Calculated properties

MgPd<sub>12</sub>Pt<sub>3</sub> in P4/mmm; r2SCAN; N(E<sub>F</sub>) including spin-orbit coupling 1.41 per eV per atom
Li14Cr2N8H in P-3; r2SCAN; μ_0M_s 0.049 T; spin polarization ratio at the Fermi level 100 %
CuTaSe<sub>3</sub> in Pnma; r²SCAN shifted to the HSE06 gap; calculated blueshift of the absorption onset from the bandgap 0.09 eV; threshold energy for direct absorption of 10 per micrometer 1.10 eV; coefficient of direct absorption for 589 nm light 21 per μm; ideal solar cell efficiency η (thickness L = 0.5 μm, direct absorption) 23.1 %
Rb<sub>2</sub>PrGdO<sub>4</sub> in P-3m1; r2SCAN; ΔH<sub>f</sub> -2.8 eV per atom
Ba<sub>3</sub>SrTaNbSe<sub>9</sub> in P3m1; HSE06; average volume per atom 31 Å3/atom
MgTi2Pd8 in C2/m; r2SCAN; calculated band gap E<sub>g</sub> 0.0 eV
CaCoIrB<sub>2</sub> in I-4m2; r2SCAN; volume-normalized absorption cross section of a small nanosphere in water (400–700 nm) 17 μm²/μm³; volume-normalized absorption cross section of a small nanosphere in water (700–1350 nm) 9.0 μm²/μm³
Ba<sub>2</sub>Pt<sub>3</sub>O<sub>8</sub> in C2/m; r2SCAN; effective mass of electrons along the crystallographic b axis 2.2 m_e; conduction-band effective mass at 5° from the c axis 4.0 m_e; electron eff. mass (5° off the (100) normal) 8.3 m_e